When a Cl substitutional on O in orthorhombic MgZnO₂ (Pmc2₁, #26) (Wyckoff 2a (0, 0.16, 0.62), at the chemical potential limit that most favors the defect) is calculated with r²SCAN with HSE06 band edges (remark: further charges may be stable), the formation energy with Fermi level in mid gap is -0.01 eV.